{"compound": "V2MgO4", "space_group": "I41/a, No. 88", "system": "at T = 600 K", "method": "r2SCAN+U", "median phonon mean free path for heat conduction [nm]": 59, "median speed of heat-carrying phonons [km/s]": 4.1, "median heat-carrier lifetime [ps]": 12}
{"compound": "CaTl2I4", "space_group": "C2/m", "system": "-3.6% uniaxial strain along [010], other dimensions held", "method": "DFT (PBEsol)", "computed Eg^dir [eV]": 2.605}
{"compound": "ZnGaAsS", "space_group": "R3m", "system": "(11-20) surface, ending in ZnGaAsS over ZnGaAsS", "method": "DFT (r2SCAN)", "direction-averaged surface stress (tensile positive) [N/m]": 0.4}
{"compound": "ZnMg2SeS2", "space_group": "Cmc21, No. 36", "method": "DFT (r2SCAN)", "ω_max [cm-1]": 402, "highest LO phonon frequency at Γ [cm-1]": 402, "DOS-weighted average phonon frequency ωav [cm-1]": 216, "Debye characteristic temperature from the first moment of the phonon spectrum [K]": 414, "widest phononic band gap [cm-1]": 0, "zero-point energy correction [meV/atom]": 40.1}
{"compound": "Cs2In2Te6O16", "space_group": "P-1, No. 2", "method": "DFT (r2SCAN)", "largest ωLO among the polar modes [cm-1]": 789}
{"compound": "Pt3Pd4Zr", "space_group": "Immm, No. 71", "method": "DFT (r2SCAN)", "ρλ product along the least favorable axis [×10⁻¹⁶ Ω m²]": 19.7}
{"compound": "cadmium orthovanadate", "space_group": "Cmce, No. 64", "method": "DFT (r2SCAN)", "shear modulus [GPa]": 37, "Young's modulus E [GPa]": 100}
{"compound": "neodymium metaborate", "space_group": "C2/c, No. 15", "system": "at T = 300 K", "method": "DFT (r2SCAN)", "a-axis lattice thermal conductivity of a single 100 nm grain [W m-1 K-1]": 5.8, "b-axis κph within one 100 nm crystallite [W m-1 K-1]": 2.7, "grain-interior phonon thermal conductivity parallel to c at 100 nm grain size [W m-1 K-1]": 3.1}
{"compound": "Zn4AgPd", "space_group": "C2/m, No. 12", "method": "DFT (r2SCAN)", "width of the energy range where the principal components of Re ε differ in sign [eV]": 0.00, "average interband contribution to Im(ε) in the 800–2500 nm range": 25}
{"compound": "digallium pentatelluride", "space_group": "Cmc21, No. 36", "system": "at T = 600 K", "method": "r2SCAN+rVV10", "median phonon mean free path for heat conduction [nm]": 12, "median speed of heat-carrying phonons [km/s]": 1.3, "median heat-carrier lifetime [ps]": 9.1}
{"compound": "stannite Cu2CdGeSe4", "space_group": "I-42m", "system": "+0.8% uniaxial strain along [100]", "method": "r2SCAN+D3(BJ)-ATM", "elastic strain energy [meV/atom]": 0.198, "uniaxial stress σ (positive in tension) [GPa]": 0.348}
{"compound": "Li4SrP2", "space_group": "R-3m", "method": "HSE06+SOC", "undoped thermopower at 900 K with ∇T along a [uV/K]": 46, "Seebeck coefficient Sc of the undoped material at 900 K [uV/K]": -750}